{"formula": "C20H12Cl4N2O2", "sg": "P-1", "xc": "r2SCAN+rVV10", "mean Bader charge (C) [e]": 0.19, "mean Bader charge (H) [e]": 0.17, "mean Bader charge (O) [e]": -1.21, "mean Bader charge (N) [e]": -1.31, "mean Bader charge (Cl) [e]": -0.21}
{"formula": "Hg3CdS4", "sg": "Pmn21", "case": "Hg interstitial, Δμ at the growth limit of lowest defect ΔHf", "xc": "r2SCAN+rVV10 with HSE06 band edges", "remark": "further charges may be stable", "formation energy with Fermi level in mid gap [eV]": 0.73}
{"formula": "AgCd2GaTe4", "sg": "I-42m", "xc": "r2SCAN+rVV10", "percent change of axes for 1 percent of volume (a)": 0.33, "percent change of axes for 1 percent of volume (c)": 0.34}
{"formula": "KPbInF6", "sg": "Imma", "xc": "r2SCAN", "energy above hull [meV/atom]": 77, "cohesive energy [eV/atom]": 4.00, "density [g/cm³]": 4.88, "formation energy with spin-orbit coupling [eV/atom]": -2.699}
{"formula": "BaSrRh2Si2", "sg": "P4mm", "xc": "r2SCAN+rVV10", "absorption of a small sphere in water (400 to 700 nm) [μm²/μm³]": 23, "absorption of a small sphere in water (700 to 1350 nm) [μm²/μm³]": 7.8}
{"formula": "Sr10MgRu4O20", "sg": "I4/m", "xc": "r2SCAN", "remark": "With all its spins parallel, the crystal lies 35 meV per spin above this order in r2SCAN, which is far less than in the model. So its spins don't follow the model, and none of these values can be relied on", "Neel temperature [K]": 177, "mean field temperature [K]": 361, "Curie Weiss temperature [K]": -199}
{"formula": "V6CN3", "sg": "R3", "xc": "r2SCAN", "formation energy [eV/atom]": -1.01}
{"formula": "La6As2P3S", "sg": "C2/m", "xc": "r2SCAN+rVV10", "elastic constant (C46) [GPa]": -9.2}
{"formula": "Sn2TeS3", "sg": "C2/m", "case": "Sn vacancy, Wyckoff position 4i (0.25, 0, 0.5), at the chemical potential limit that most favours the defect", "xc": "r2SCAN+rVV10 with HSE06 band edges", "formation energy with Fermi level in mid gap [eV]": 1.55}
{"formula": "Ti2AuAl2", "sg": "P4/mbm", "xc": "r2SCAN", "field gradient Vzz (Ti) [×10²¹ V/m²]": -4.30, "field gradient's asymmetry (Ti)": 0.12, "quadrupole coupling size (Ti) [MHz]": 25.7, "highest NQR line (Ti) [MHz]": 5.50, "field gradient Vzz (Al) [×10²¹ V/m²]": -1.20, "field gradient's asymmetry (Al)": 0.27}
{"formula": "TaAgZn2", "sg": "P4mm", "case": "same cell size and shape as TaCuZn2", "xc": "HSE06", "density of states within about 0.2 eV of the Fermi level [states/eV per atom]": 0.243, "mean Fermi velocity [10⁵ m/s]": 8.950}
{"formula": "amorphous Si43Al34Sc16Ti7 oxynitride with 16% N", "xc": "a learned potential", "density [g/cm³]": 2.886, "number density [atoms/nm³]": 79.609, "mean coordination of the cations": 4.451}
{"formula": "Cd8Te7S", "sg": "F-43m", "xc": "HSE06", "volume [Å³/atom]": 33.9}
{"formula": "SiC(110) [F-43m] covered by hexagonal WN(10-10)", "xc": "r2SCAN+rVV10", "remark": "this method failed a lab check: work of separation", "work of separation [J/m²]": 1.98}
{"formula": "MnVF5", "sg": "Immm", "xc": "r2SCAN+U", "density [g/cm³]": 3.48}
{"formula": "BaSrCd2F8", "sg": "I-4", "xc": "r2SCAN", "distance to the next valence band [eV]": 0.00}